PBE+D3(BJ) run on gray arsenic finished: volume of the conventional unit cell (hexagonal axes) = 125.3 Å³, number of atoms in the cell = 6, volume per atom = 20.88 Å³
GGA-PBEsol run on Hg2Mg2Se3Te (P-4m2) finished: volume of the conventional unit cell = 230.6 Å³, number of formula units Z = 1, volume per atom = 28.82 Å³
HSE06 run on PbHgCs₂Cl₆ (No. 225) finished: volume of the conventional unit cell = 1341 Å³, number of formula units Z = 4, volume per atom = 33.52 Å³
LDA run on PdNi₃C (No. 221) finished: volume of the conventional unit cell (Z = 1) = 51.33 Å³
GGA-PBEsol run on GaAlYLa (No. 119) finished: volume of the conventional unit cell = 193.3 Å³, number of atoms in the cell = 8
r2SCAN+rVV10 run on Hf₂Br₃Cl₃ (No. 59) finished: volume of the conventional unit cell (16 atoms) = 452.0 Å³
r2SCAN+rVV10 run on PdGeSb₂S₆ (No. 12) finished: volume of the conventional unit cell (40 atoms) = 988.8 Å³, volume per atom = 24.72 Å³
r2SCAN+U run on CsMnVO4 (I-4) finished: volume of the conventional unit cell = 300.0 Å³, number of atoms in the cell = 14
r²SCAN run on Sc₂Ge₅ (No. 74) finished: volume of the conventional unit cell (28 atoms) = 580.7 Å³
BEEF-vdW run on CS₂ (carbon disulphide) (No. 60) finished: volume of the conventional unit cell = 386.8 Å³, number of atoms in the cell = 12, volume per atom = 32.24 Å³
r²SCAN run on Tc₆Cu₃LiTe₃S₈ (No. 167) finished: volume of the conventional unit cell (hexagonal axes) = 2824 Å³, number of atoms in the cell = 126
optB86b-vdW run on rock-salt ZnTe (Fm-3m) finished: volume of the conventional unit cell (Z = 4) = 187.9 Å³
r2SCAN+U run on Ni12Fe11TiO32 (R3m) finished: volume of the conventional unit cell (hexagonal axes, Z = 3) = 1729 Å³
GGA-PBEsol run on Cu₅Ni₆Co (No. 71) finished: volume of the conventional unit cell (Z = 2) = 257.8 Å³
r²SCAN run on LiCd2 (I4/mmm) finished: volume of the conventional unit cell (6 atoms) = 113.5 Å³
PBE0 run on η-Sn₄Au (No. 68) finished: volume of the conventional unit cell = 507.8 Å³, number of formula units Z = 4
r2SCAN+rVV10+SOC run on Hg₅Mg₃S₆Se₂ (No. 156) finished: volume of the conventional unit cell (16 atoms) = 401.8 Å³, volume per atom = 25.11 Å³
GGA-PBE run on CdSiO3 (R32) finished: volume of the conventional unit cell (hexagonal axes) = 317.1 Å³, number of formula units Z = 6
PET-OMat-S (machine-learned potential) run on ScZrN2 (P4/mmm) finished: volume of the conventional unit cell = 47.21 Å³, number of formula units Z = 1
PET-OMat-S (machine-learned potential) run on Sn₄Cu₃Au₄Pd (No. 12) finished: volume of the conventional unit cell (Z = 2) = 453.9 Å³
r2SCAN+rVV10 run on AgCu₂P₂ (No. 14) finished: volume of the conventional unit cell (Z = 4) = 295.6 Å³, volume per atom = 14.78 Å³
LDA run on Al₂Zn₂Ba (No. 123) finished: volume of the conventional unit cell (5 atoms) = 103.8 Å³
r²SCAN run on PdCoAs (No. 129) finished: volume of the conventional unit cell = 82.20 Å³, number of formula units Z = 2, volume per atom = 13.70 Å³
r2SCAN+rVV10 run on Zn₂TeS (No. 122) finished: volume of the conventional unit cell (16 atoms) = 373.9 Å³, volume per atom = 23.37 Å³